Computed values

Formula & Symmetry & Method & Result \\
\hline
B1 zirconium mononitride & - & GGA-PBEsol & unit-cell volume 94.33 Å³; number of formula units Z 4 \\
SrTaNb$_{2}$O$_{6}$ & Amm2 & LDA & unit cell volume (20 atoms) 245.8 Å³; volume per atom 12.29 Å³ \\
MgHgCd2Te4 & Cm & AM05 & cell volume V 553.6 Å³; number of formula units Z 2 \\
Cu2CdSiS4 & Pmn21 & SevenNet-l3i5 (machine-learned potential) & unit cell volume 312.7 Å³; number of formula units Z 2 \\
LaSnN & P4/nmm & HISS+SOC & unit cell volume 157.5 Å³; number of atoms in the cell 6 \\
BaTeCl$_{6}$ & C2 & PET-MAD-S 1.6 (machine-learned potential) & unit cell volume 483.0 Å³; number of formula units Z 2 \\
cubic RuScSr2O6 & No. 225 & r²SCAN & unit cell volume (Z = 4) 509.6 Å³ \\
theta-Al2Cu & I4/mcm & MACE-MPA-0 (machine-learned potential) & unit cell volume (Z = 4) 179.0 Å³ \\
SrPdP & P2$_{1}$3 & r²SCAN & unit-cell volume (Z = 4) 265.2 Å³ \\
Cu$_{2}$MgGeSe$_{4}$ & I-42m & r²SCAN & unit cell volume (Z = 2) 361.9 Å³ \\
Ti$_{4}$GaGe & P-6m2 & r²SCAN & volume of the conventional unit cell (Z = 1) 94.68 Å³ \\
Ni$_{18}$Ge$_{7}$Si$_{2}$ & R3m & r²SCAN & unit cell volume (hexagonal axes, Z = 3) 940.4 Å³; volume per atom 11.61 Å³ \\
Mg$_{4}$Bi$_{2}$O & I4/mmm & GGA-PBEsol & unit cell volume 283.2 Å³; number of formula units Z 2 \\
Cu$_{2}$MgS$_{2}$ & C2 & r²SCAN & volume of the unit cell 374.4 Å³; number of atoms in the cell 20; volume per atom 18.72 Å³ \\
CuCo$_{7}$ & P4/mmm & GGA-PBEsol & unit cell volume 84.90 Å³; number of formula units Z 1 \\
Rb2NaInAs2 & Ibam & r2SCAN+rVV10 & cell volume 733.9 Å³; number of formula units Z 4 \\
NbPt$_{8}$ & I4/mmm & SevenNet-l3i5 (machine-learned potential) & unit cell volume 286.9 Å³; number of atoms in the cell 18 \\
TaV2Ge6 & C222 & r²SCAN & unit cell volume 270.2 Å³; number of atoms in the cell 18 \\
HfMo$_{2}$NbN$_{4}$ & Pmm2 & GGA-PBEsol & unit cell volume (8 atoms) 82.65 Å³ \\
In$_{4}$GaAs$_{5}$ & I-4 & GGA-PBEsol & volume of the conventional unit cell 539.8 Å³; number of formula units Z 2 \\
Ta$_{3}$NbV$_{2}$N$_{6}$ & P321 & PET-OMat-S (machine-learned potential) & unit cell volume 130.3 Å³; number of formula units Z 1 \\
Sr$_{8}$Ga$_{16}$S$_{31}$ & P1 & HSE & cell volume 1323 Å³; number of atoms in the cell 55 \\
C$_{20}$H$_{26}$Cl$_{6}$N$_{6}$O$_{4}$Pu & P-1 & r2SCAN+rVV10 & conventional cell volume 682.3 Å³; number of formula units Z 1 \\
NbPt$_{4}$ & I4/m & HISS & cell volume (Z = 2) 153.2 Å³; volume per atom 15.32 Å³ \\